Computed values

r²SCAN+U predicts that trigonal potassium manganese molybdenum oxide (K$_{4}$MnMo$_{4}$O$_{15}$) [P$\bar{3}$] (at 300 K) has a lattice thermal conductivity (κ$_{l}$) along [100] of 1.0 W m-1 K-1, a lattice thermal conductivity κ$_{l}$ in the b direction of 1.0 W m-1 K-1 and a κ$_{L}$,c of 0.75 W m-1 K-1.
r²SCAN+rVV10 gives monoclinic Ba$_{6}$Te$_{5}$S [C2/m] (at 600 K) a lattice thermal conductivity (κ$_{l}$) along [100] of 1.7 W m-1 K-1, a lattice thermal conductivity κ$_{l}$ in the b direction of 1.5 W m-1 K-1 and a κ$_{L}$,c of 1.7 W m-1 K-1.
r²SCAN+rVV10 gives MgBeTe2 [Pmn21] (at 300 K) a lattice thermal conductivity (κ$_{l}$) along [100] of 16 W m-1 K-1, a lattice thermal conductivity κ$_{l}$ in the b direction of 12 W m-1 K-1 and a κ$_{L}$,c of 13 W m-1 K-1.
r²SCAN predicts that trigonal BaGeTeO$_{6}$ [P312] (at 600 K) has a lattice thermal conductivity of 4.0 W m-1 K-1, a κ$_{lat}$ without phonon-isotope scattering of 4.1 W m-1 K-1, a polycrystalline lattice thermal conductivity (100 nm grain size) of 3.3 W m-1 K-1, a lattice thermal diffusivity α$_{L}$ of 1.6 mm²/s, a constant-volume heat capacity of 2.58 MJ/(m³ K) and a mode-heat-capacity-weighted average anharmonic linewidth as a percentage of frequency of 2.5.
r²SCAN gives CuMnSbS4 [Imma] (at 300 K) (remark: metallic, and in good metals electrons carry most of the heat; the lattice part leaves out scattering by electrons, so may be too high) a lattice thermal conductivity (κ$_{l}$) along [100] of 3.7 W m-1 K-1, a lattice thermal conductivity κ$_{l}$ in the b direction of 4.3 W m-1 K-1 and a κ$_{L}$,c of 3.6 W m-1 K-1.
r²SCAN+U predicts that orthorhombic magnesium iron chromium oxide (MgFeCrO$_{4}$) [Imma] (at 300 K) has a lattice thermal conductivity of 32 W m-1 K-1, a κ$_{lat}$ without phonon-isotope scattering of 32 W m-1 K-1, a polycrystalline lattice thermal conductivity (100 nm grain size) of 13 W m-1 K-1, a lattice thermal diffusivity α$_{L}$ of 11 mm²/s, a constant-volume heat capacity of 2.88 MJ/(m³ K) and a mode-heat-capacity-weighted average anharmonic linewidth as a percentage of frequency of 0.90.
r²SCAN+rVV10 predicts that hexagonal ordered MoTe$_{1.5}$Se$_{0.5}$ [P$\bar{6}$m2] (at 600 K) has a lattice thermal conductivity of 9.9 W m-1 K-1, a κ$_{lat}$ without phonon-isotope scattering of 10 W m-1 K-1, a polycrystalline lattice thermal conductivity (100 nm grain size) of 6.1 W m-1 K-1, a lattice thermal diffusivity α$_{L}$ of 5.9 mm²/s, a constant-volume heat capacity of 1.68 MJ/(m³ K) and a mode-heat-capacity-weighted average anharmonic linewidth as a percentage of frequency of 0.86.
r²SCAN predicts that cubic copper cobalt aluminum selenide (CuCo$_{4}$AlSe$_{8}$) [F$\bar{4}$3m] (at 600 K) has a lattice thermal conductivity of 5.4 W m-1 K-1, a κ$_{lat}$ without phonon-isotope scattering of 5.4 W m-1 K-1, a polycrystalline lattice thermal conductivity (100 nm grain size) of 3.2 W m-1 K-1, a lattice thermal diffusivity α$_{L}$ of 2.4 mm²/s, a constant-volume heat capacity of 2.22 MJ/(m³ K) and a mode-heat-capacity-weighted average anharmonic linewidth as a percentage of frequency of 1.8.
r²SCAN predicts that trigonal calcium palladium iridium oxide (CaPdIrO$_{6}$) [P$\bar{3}$1c] (at 600 K) has a lattice thermal conductivity of 4.7 W m-1 K-1, a κ$_{lat}$ without phonon-isotope scattering of 4.7 W m-1 K-1, a polycrystalline lattice thermal conductivity (100 nm grain size) of 3.8 W m-1 K-1, a lattice thermal diffusivity α$_{L}$ of 1.6 mm²/s, a constant-volume heat capacity of 2.98 MJ/(m³ K) and a mode-heat-capacity-weighted average anharmonic linewidth as a percentage of frequency of 2.0.
r²SCAN predicts that BaPt2S3 [P41212] (at 600 K) has a lattice thermal conductivity (κ$_{l}$) along [100] of 0.91 W m-1 K-1, a lattice thermal conductivity κ$_{l}$ in the b direction of 0.91 W m-1 K-1 and a κ$_{L}$,c of 0.76 W m-1 K-1.
r²SCAN gives La3(TeO6)(BO3) [P63] (at 600 K) a lattice thermal conductivity (κ$_{l}$) along [100] of 1.4 W m-1 K-1, a lattice thermal conductivity κ$_{l}$ in the b direction of 1.4 W m-1 K-1 and a κ$_{L}$,c of 1.8 W m-1 K-1.
r²SCAN gives monoclinic Y$_{3}$ONSe$_{2}$ [C2/m] (at 300 K) a lattice thermal conductivity of 4.7 W m-1 K-1, a κ$_{lat}$ without phonon-isotope scattering of 4.8 W m-1 K-1, a polycrystalline lattice thermal conductivity (100 nm grain size) of 3.3 W m-1 K-1, a lattice thermal diffusivity α$_{L}$ of 2.7 mm²/s, a constant-volume heat capacity of 1.75 MJ/(m³ K) and a mode-heat-capacity-weighted average anharmonic linewidth as a percentage of frequency of 1.3.
r²SCAN gives orthorhombic LiB$_{6}$C [Amm2] (at 300 K) a lattice thermal conductivity of 55 W m-1 K-1, a κ$_{lat}$ without phonon-isotope scattering of 60 W m-1 K-1, a polycrystalline lattice thermal conductivity (100 nm grain size) of 19 W m-1 K-1, a lattice thermal diffusivity α$_{L}$ of 22 mm²/s, a constant-volume heat capacity of 2.54 MJ/(m³ K) and a mode-heat-capacity-weighted average anharmonic linewidth as a percentage of frequency of 0.61.
r²SCAN gives δ′-SrSiO3 [P21/c] (at 600 K) a lattice thermal conductivity of 1.4 W m-1 K-1, a κ$_{lat}$ without phonon-isotope scattering of 1.4 W m-1 K-1, a polycrystalline lattice thermal conductivity (100 nm grain size) of 1.3 W m-1 K-1, a lattice thermal diffusivity α$_{L}$ of 0.52 mm²/s, a constant-volume heat capacity of 2.69 MJ/(m³ K) and a mode-heat-capacity-weighted average anharmonic linewidth as a percentage of frequency of 5.0.
r²SCAN+rVV10 gives orthorhombic lanthanum magnesium sulfide (La$_{2}$MgS$_{4}$) [Pnma] (at 600 K) a lattice thermal conductivity of 1.3 W m-1 K-1, a κ$_{lat}$ without phonon-isotope scattering of 1.3 W m-1 K-1, a polycrystalline lattice thermal conductivity (100 nm grain size) of 1.0 W m-1 K-1, a lattice thermal diffusivity α$_{L}$ of 0.90 mm²/s, a constant-volume heat capacity of 1.45 MJ/(m³ K) and a mode-heat-capacity-weighted average anharmonic linewidth as a percentage of frequency of 4.3.
r²SCAN predicts that beta-ZnMoO$_{4}$ (at 300 K) has a lattice thermal conductivity (κ$_{l}$) along [100] of 3.6 W m-1 K-1, a lattice thermal conductivity κ$_{l}$ in the b direction of 1.9 W m-1 K-1 and a κ$_{L}$,c of 5.3 W m-1 K-1.
r²SCAN+U predicts that Sr2Mn2SnO8 [C2/m] (at 600 K) has a lattice thermal conductivity (κ$_{l}$) along [100] of 4.5 W m-1 K-1, a lattice thermal conductivity κ$_{l}$ in the b direction of 4.9 W m-1 K-1 and a κ$_{L}$,c of 6.7 W m-1 K-1.
r²SCAN gives rhombohedral Ba$_{4}$Nb$_{2}$TeO$_{12}$ [R3m] (at 600 K) a lattice thermal conductivity (κ$_{l}$) along [100] of 1.6 W m-1 K-1, a lattice thermal conductivity κ$_{l}$ in the b direction of 1.6 W m-1 K-1 and a κ$_{L}$,c of 1.2 W m-1 K-1.
r²SCAN gives orthorhombic Na$_{2}$ZnSi$_{2}$O$_{6}$ [Fdd2] (at 300 K) a lattice thermal conductivity of 2.6 W m-1 K-1, a κ$_{lat}$ without phonon-isotope scattering of 2.6 W m-1 K-1, a polycrystalline lattice thermal conductivity (100 nm grain size) of 2.0 W m-1 K-1, a lattice thermal diffusivity α$_{L}$ of 1.1 mm²/s, a constant-volume heat capacity of 2.28 MJ/(m³ K) and a mode-heat-capacity-weighted average anharmonic linewidth as a percentage of frequency of 3.5.
r²SCAN+U predicts that monoclinic scandium vanadium oxide (ScV$_{2}$O$_{6}$) [Cm] (at 300 K) has a lattice thermal conductivity (κ$_{l}$) along [100] of 2.3 W m-1 K-1, a lattice thermal conductivity κ$_{l}$ in the b direction of 3.5 W m-1 K-1 and a κ$_{L}$,c of 3.0 W m-1 K-1.
r²SCAN gives orthorhombic CuIrSiS$_{4}$ [Imma] (at 600 K) a lattice thermal conductivity (κ$_{l}$) along [100] of 7.5 W m-1 K-1, a lattice thermal conductivity κ$_{l}$ in the b direction of 8.3 W m-1 K-1 and a κ$_{L}$,c of 7.6 W m-1 K-1.
r²SCAN+rVV10 predicts that tetragonal cesium sodium telluride (CsNaTe) [P4/nmm] (at 300 K) has a lattice thermal conductivity of 1.3 W m-1 K-1, a κ$_{lat}$ without phonon-isotope scattering of 1.3 W m-1 K-1, a polycrystalline lattice thermal conductivity (100 nm grain size) of 0.97 W m-1 K-1, a lattice thermal diffusivity α$_{L}$ of 1.2 mm²/s, a constant-volume heat capacity of 1.03 MJ/(m³ K) and a mode-heat-capacity-weighted average anharmonic linewidth as a percentage of frequency of 2.4.
r²SCAN gives SrPd3O6 [Cmmm] (at 600 K) a lattice thermal conductivity of 16 W m-1 K-1, a κ$_{lat}$ without phonon-isotope scattering of 16 W m-1 K-1, a polycrystalline lattice thermal conductivity (100 nm grain size) of 9.3 W m-1 K-1, a lattice thermal diffusivity α$_{L}$ of 4.9 mm²/s, a constant-volume heat capacity of 3.17 MJ/(m³ K) and a mode-heat-capacity-weighted average anharmonic linewidth as a percentage of frequency of 1.3.
r²SCAN+rVV10 predicts that monoclinic rubidium lead thorium telluride (Rb$_{2}$PbTh$_{2}$Te$_{6}$) [C2/m] (at 300 K) has a lattice thermal conductivity (κ$_{l}$) along [100] of 1.2 W m-1 K-1, a lattice thermal conductivity κ$_{l}$ in the b direction of 0.99 W m-1 K-1 and a κ$_{L}$,c of 0.61 W m-1 K-1.
r²SCAN+U gives rhombohedral magnesium manganese oxide (MgMn$_{3}$O$_{7}$) [R$\bar{3}$] (at 300 K) a lattice thermal conductivity (κ$_{l}$) along [100] of 48 W m-1 K-1, a lattice thermal conductivity κ$_{l}$ in the b direction of 48 W m-1 K-1 and a κ$_{L}$,c of 11 W m-1 K-1.
r²SCAN predicts that rhombohedral NaCrSeS [R3m] (at 300 K) has a lattice thermal conductivity (κ$_{l}$) along [100] of 8.6 W m-1 K-1, a lattice thermal conductivity κ$_{l}$ in the b direction of 8.6 W m-1 K-1 and a κ$_{L}$,c of 2.5 W m-1 K-1.
r²SCAN gives orthorhombic lanthanum chromium selenide (LaCrSe$_{3}$) [Pnma] (at 300 K) a lattice thermal conductivity (κ$_{l}$) along [100] of 2.3 W m-1 K-1, a lattice thermal conductivity κ$_{l}$ in the b direction of 4.8 W m-1 K-1 and a κ$_{L}$,c of 2.2 W m-1 K-1.
r²SCAN+U predicts that orthorhombic MnTi$_{2}$SbO$_{8}$ [Cmmm] (at 300 K) has a lattice thermal conductivity of 10 W m-1 K-1, a κ$_{lat}$ without phonon-isotope scattering of 10 W m-1 K-1, a polycrystalline lattice thermal conductivity (100 nm grain size) of 7.7 W m-1 K-1, a lattice thermal diffusivity α$_{L}$ of 3.7 mm²/s, a constant-volume heat capacity of 2.81 MJ/(m³ K) and a mode-heat-capacity-weighted average anharmonic linewidth as a percentage of frequency of 2.7.
r²SCAN+rVV10 predicts that As2TeSe2 [C2/m] (at 300 K) has a lattice thermal conductivity of 1.4 W m-1 K-1, a κ$_{lat}$ without phonon-isotope scattering of 1.4 W m-1 K-1, a polycrystalline lattice thermal conductivity (100 nm grain size) of 1.2 W m-1 K-1, a lattice thermal diffusivity α$_{L}$ of 0.91 mm²/s, a constant-volume heat capacity of 1.53 MJ/(m³ K) and a mode-heat-capacity-weighted average anharmonic linewidth as a percentage of frequency of 5.0.
r²SCAN predicts that monoclinic HfTi$_{2}$Ni$_{3}$PdAs$_{4}$ [Pm] (at 300 K) (remark: metallic, and in good metals electrons carry most of the heat; the lattice part leaves out scattering by electrons, so may be too high) has a lattice thermal conductivity of 4.5 W m-1 K-1, a κ$_{lat}$ without phonon-isotope scattering of 4.5 W m-1 K-1, a polycrystalline lattice thermal conductivity (100 nm grain size) of 2.7 W m-1 K-1, a lattice thermal diffusivity α$_{L}$ of 1.8 mm²/s, a constant-volume heat capacity of 2.48 MJ/(m³ K) and a mode-heat-capacity-weighted average anharmonic linewidth as a percentage of frequency of 1.2.
r²SCAN+rVV10 gives BiAs2S4 [P1] (at 300 K) a lattice thermal conductivity (κ$_{l}$) along [100] of 0.60 W m-1 K-1, a lattice thermal conductivity κ$_{l}$ in the b direction of 0.67 W m-1 K-1 and a κ$_{L}$,c of 0.57 W m-1 K-1.
r²SCAN predicts that triclinic lithium zinc tungsten oxide (Li$_{2}$ZnW$_{2}$O$_{8}$) [P$\bar{1}$] (at 600 K) has a lattice thermal conductivity of 1.9 W m-1 K-1, a κ$_{lat}$ without phonon-isotope scattering of 1.9 W m-1 K-1, a polycrystalline lattice thermal conductivity (100 nm grain size) of 1.8 W m-1 K-1, a lattice thermal diffusivity α$_{L}$ of 0.53 mm²/s, a constant-volume heat capacity of 3.62 MJ/(m³ K) and a mode-heat-capacity-weighted average anharmonic linewidth as a percentage of frequency of 7.9.